When HfTiO4 (orthorhombic, Pbcn) is measured, the optical gap is 3.42 eV (film, annealed, indirect allowed transition, XPS Hf:Ti 0.38:0.62, optical absorption). According to r²SCANh, hafnium titanate (HfTiO4) (P-1) has a calculated VBM–CBM gap of 4.60 eV.

At the RS-DDH level, tetragonal barium peroxide shows a calculated VBM–CBM gap of 4.75 eV.

According to HSE06, Cu3InS4 (I-42m) has a calculated VBM–CBM gap of 0.00 eV.

At the r2SCAN level, GdZnSbO (P4/nmm) shows a calculated VBM–CBM gap of 0.61 eV.